Calculated properties

Within r²SCAN, PdCr2S4 (Fd-3m) is found to have a wavelength (dip in reflectance) of 420 nm and a reflectance (dip in reflectance) of 32 %.
Substitutional Zr on the La site in LaInGeS<sub>4</sub> (P2<sub>1</sub>) (in the growth regime where the defect forms most readily) was studied in r2SCAN+rVV10 with HSE06 band edges, where its formation energy with Fermi level at valence band top (charge +1) equals -0.12 eV.